DFT results

Formula & Space group & Method & Result \\
\hline
tetragonal Y$_{5}$N$_{4}$ & No. 139 & r²SCAN & unit cell volume (Z = 2) 295.7 Å³ \\
Zr3Mo2Co2Si2 & P-6m2 & r²SCAN & unit cell volume (Z = 3) 439.0 Å³; volume per atom 16.26 Å³ \\
monoclinic Nd$_{2}$O$_{2}$(SO$_{4}$) & No. 15 & r2SCAN+rVV10 & unit cell volume (36 atoms) 463.0 Å³ \\
monoclinic Li$_{2}$ZnAl$_{2}$S$_{5}$ & No. 5 & r²SCAN & unit cell volume (Z = 2) 393.4 Å³; volume per atom 19.67 Å³ \\
hcp rubidium & - & PBEsol & unit cell volume (2 atoms) 172.7 Å³; volume per atom 86.36 Å³ \\
orthorhombic Hf$_{3}$TiO$_{8}$ & No. 21 & PBE & unit cell volume 324.9 Å³; number of formula units Z 2 \\
orthorhombic VRh$_{2}$ & No. 71 & r²SCAN & unit cell volume 81.24 Å³; number of atoms in the cell 6; volume per atom 13.54 Å³ \\
orthorhombic TaCoTe$_{5}$ & No. 63 & r2SCAN+rVV10 & unit cell volume 729.1 Å³; number of formula units Z 4; volume per atom 26.04 Å³ \\
BaUO4 & R-3m & r2SCAN+rVV10 & unit cell volume (hexagonal axes, Z = 3) 266.4 Å³ \\
cubic rubidium nickel fluoride & No. 221 & r2SCAN+U & unit cell volume 67.85 Å³; number of formula units Z 1; volume per atom 13.57 Å³ \\
monoclinic Mn$_{2}$IrBr$_{8}$ & No. 12 & r2SCAN+U+rVV10 & unit cell volume 601.9 Å³; number of formula units Z 2 \\
monoclinic YAl$_{5}$N$_{6}$ & No. 10 & PBEsol & unit cell volume (12 atoms) 112.7 Å³ \\
orthorhombic InGaPAs & No. 31 & SevenNet-0 (machine-learned potential) & unit cell volume 198.3 Å³; number of atoms in the cell 8 \\
triclinic Ru$_{4}$Ta$_{3}$NbC$_{6}$ & No. 1 & HSE06 & unit cell volume (14 atoms) 162.9 Å³ \\
orthorhombic CaIrZn$_{3}$ & No. 63 & r²SCAN & unit cell volume (Z = 4) 348.0 Å³ \\
K3YNp2S6 & C2/m & r2SCAN+rVV10 & unit cell volume (24 atoms) 636.5 Å³ \\
monoclinic Cs$_{2}$TlPu$_{3}$O$_{12}$ & No. 12 & r2SCAN+U & unit cell volume (Z = 2) 650.9 Å³ \\
tetragonal Nb$_{5}$In & No. 123 & r²SCAN & unit cell volume (Z = 1) 111.5 Å³ \\
tetragonal MgRuGa & No. 107 & r²SCAN & unit cell volume (Z = 2) 91.92 Å³ \\
hexagonal SrCuSb & No. 194 & SevenNet-l3i5 (machine-learned potential) & unit cell volume 159.1 Å³; number of atoms in the cell 6 \\
cubic Ta$_{2}$MoHg & No. 225 & PET-OMAD-S (machine-learned potential) & unit cell volume 278.2 Å³; number of formula units Z 4; volume per atom 17.39 Å³ \\
orthorhombic CaMnSb$_{2}$ & No. 62 & r²SCAN & unit cell volume (16 atoms) 419.7 Å³ \\
C & R-3m & optB88-vdW & unit cell volume (hexagonal axes, 12 atoms) 107.7 Å³ \\
polar orthorhombic hafnia & No. 29 & PET-OMAD-S (machine-learned potential) & unit cell volume 131.1 Å³; number of atoms in the cell 12 \\
orthorhombic La$_{6}$BO$_{6}$N$_{3}$ & No. 63 & r²SCAN & unit cell volume 1007 Å³; number of formula units Z 4 \\
PBr3Cl14 & R3 & r2SCAN+D3 & unit cell volume (hexagonal axes, Z = 3) 1515 Å³; volume per atom 28.06 Å³ \\
cubic Sr$_{2}$SnTiO$_{6}$ & No. 225 & SevenNet-l3i5 (machine-learned potential) & unit cell volume 522.8 Å³; number of atoms in the cell 40 \\
rhombohedral AlB$_{4}$N$_{5}$ & No. 160 & SevenNet-0 (machine-learned potential) & unit cell volume (hexagonal axes, 30 atoms) 204.6 Å³ \\
rhombohedral Li$_{3}$Cu$_{2}$Br$_{6}$ & No. 166 & r2SCAN+rVV10 & unit cell volume (hexagonal axes, Z = 3) 695.6 Å³ \\
monoclinic Bi$_{3}$PS$_{3}$Te$_{3}$ & No. 6 & rev-vdW-DF2 & unit cell volume (Z = 1) 284.4 Å³; volume per atom 28.44 Å³ \\
tetragonal Ba$_{2}$SrCaSb$_{2}$ & No. 115 & PBEsol & unit cell volume (6 atoms) 223.3 Å³; volume per atom 37.22 Å³ \\
La4Bi3As & Cmmm & r2SCAN+rVV10 & unit cell volume (16 atoms) 553.1 Å³; volume per atom 34.57 Å³ \\